{"formula": "rutile (titanium(IV) oxide)", "xc": "DFT (PBE)", "cell volume V (6 atoms) [Å³]": 64.00}
{"formula": "TaCrAl10", "sg": "P312", "xc": "PET-OMat-S (machine-learned potential)", "volume of the unit cell (Z = 1) [Å³]": 187.0}
{"formula": "orthorhombic perovskite sodium magnesium hydride", "xc": "hybrid DFT (HSE06)", "unit cell volume [Å³]": 220.2, "number of formula units Z": 4}
{"formula": "HfZr2S6", "sg": "I4/mmm, tetragonal", "xc": "DFT (PBEsol)", "conventional cell volume [Å³]": 352.9, "number of atoms in the cell": 18}
{"formula": "TaNb2N3", "sg": "P-3m1", "xc": "SevenNet-l3i5 (machine-learned potential)", "cell volume (6 atoms) [Å³]": 65.61, "volume per atom [Å³]": 10.94}
{"formula": "Hg3CdSe2Te2", "sg": "R3m", "xc": "DFT (r2SCAN)", "unit cell volume (hexagonal axes) [Å³]": 776.1, "number of formula units Z": 3}
{"formula": "WMoSiGe3", "sg": "Amm2", "xc": "PET-OMAD-S (machine-learned potential)", "volume of the unit cell [Å³]": 173.7, "number of atoms in the cell": 12}
{"formula": "Ba2MgAl", "sg": "Cmcm, orthorhombic", "xc": "DFT (r2SCAN)", "unit cell volume [Å³]": 591.0, "number of atoms in the cell": 16}
{"formula": "La3FeSb", "sg": "P4mm, tetragonal", "xc": "N12", "unit cell volume (5 atoms) [Å³]": 137.0}
{"formula": "AlPTe3Se", "sg": "P1, triclinic", "xc": "DFT (r2SCAN)", "conventional cell volume (Z = 1) [Å³]": 194.2}
{"formula": "Ge2PbC2", "sg": "Ima2, orthorhombic", "xc": "DFT (PBEsol)", "conventional cell volume [Å³]": 341.4, "number of formula units Z": 4}
{"formula": "vanadium disulfate", "sg": "P1, triclinic", "xc": "r2SCAN+U", "unit cell volume [Å³]": 429.0, "number of atoms in the cell": 33}
{"formula": "GaAlNBi", "sg": "Pmm2, orthorhombic", "xc": "rSCAN", "cell volume V (4 atoms) [Å³]": 77.96, "volume per atom [Å³]": 19.49}
{"formula": "HfMo5Ge2", "sg": "P-4m2, tetragonal", "xc": "DFT (r2SCAN)", "cell volume V (Z = 1) [Å³]": 125.0}
{"formula": "La3CuSiS7", "sg": "P6_3, hexagonal", "xc": "DFT (r2SCAN)", "cell volume V [Å³]": 543.6, "number of formula units Z": 2}
{"formula": "Ca3In2N4", "sg": "C2/c, monoclinic", "xc": "DFT (r2SCAN)", "unit cell volume [Å³]": 564.1, "number of formula units Z": 4}